Within r2SCAN, monoclinic Dy$_{2}$Rh$_{3}$Si$_{5}$ [#15] is found to have a mean atoms-in-molecules (AIM) charge on Dy of 1.63 e, a mean atoms-in-molecules (AIM) charge on Rh of -1.33 e and a mean atoms-in-molecules (AIM) charge on Si of 0.14 e.